{"formula": "TlY2F7", "sg": "Cmmm", "xc": "r²SCAN0", "unit cell volume [Å³]": 341.4, "number of formula units Z": 2}
{"formula": "CuNi3O6", "sg": "R3", "xc": "r2SCAN", "volume of the unit cell (hexagonal axes) [Å³]": 270.6, "number of atoms in the cell": 30, "volume per atom [Å³]": 9.020}
{"formula": "rhombohedral Zr2AlN", "sg": "R-3m", "xc": "PET-OMAD-S (machine-learned potential)", "cell volume V (hexagonal axes) [Å³]": 193.0, "number of atoms in the cell": 12, "volume per atom [Å³]": 16.08}
{"formula": "rhombohedral MgAl3Si8", "sg": "R-3m", "xc": "r2SCAN", "unit-cell volume (hexagonal axes, 36 atoms) [Å³]": 640.0}
{"formula": "tetragonal SrSc4", "sg": "I4/mmm", "xc": "r2SCAN", "unit-cell volume (Z = 2) [Å³]": 296.4}
{"formula": "rhombohedral ZrSi5C4Ge2", "sg": "R3", "xc": "LDA", "unit cell volume (hexagonal axes) [Å³]": 487.8, "number of formula units Z": 3}
{"formula": "AgScMo2O8", "sg": "P-3m1", "xc": "r2SCAN", "unit cell volume [Å³]": 187.0, "number of formula units Z": 1, "volume per atom [Å³]": 15.58}
{"formula": "MgScSe2", "sg": "R-3m", "xc": "PBEsol", "unit-cell volume (hexagonal axes, Z = 3) [Å³]": 239.6, "volume per atom [Å³]": 19.97}
{"formula": "monoclinic CuZn2O3", "sg": "C2", "xc": "PBE", "remark": "doubtful", "cell volume V [Å³]": 292.1, "number of atoms in the cell": 24, "volume per atom [Å³]": 12.17}
{"formula": "chalcopyrite ZnSiP2", "sg": "I-42d", "xc": "HSE06", "unit cell volume [Å³]": 305.4, "number of formula units Z": 4, "volume per atom [Å³]": 19.09}
{"formula": "orthorhombic copper(I) tetrabromoaluminate", "sg": "Cmmm", "xc": "LDA", "cell volume V [Å³]": 277.5, "number of atoms in the cell": 12, "volume per atom [Å³]": 23.12}
{"formula": "TaMnRu6", "sg": "P4/mmm", "xc": "PBEsol", "volume of the conventional unit cell (Z = 1) [Å³]": 109.0}